Crystal; Symmetry; Theory; Remark; Result
Mg2Ge2PSb3; C2; r²SCAN+D3(BJ); doubtful; "relative permittivity ε_r (electronic contribution, averaged over directions) 12.17; orientationally averaged refractive index in the long-wavelength limit 3.489"
Ni2AlO4; Fd-3m; HSE; -; calculated E_g (one spin channel) 5.13 eV
Ni3Be2; P4/mmm; GGA-PBEsol; -; formation enthalpy -0.39 eV atom⁻¹
Cs2Li2CdF6; C2/m; r²SCAN; -; "nearest-neighbour bond length d(Li–F) 1.77 angstrom; nearest-neighbour bond length d(Cd–F) 2.24 angstrom; nearest-neighbour bond length d(Cs–F) 3.09 angstrom"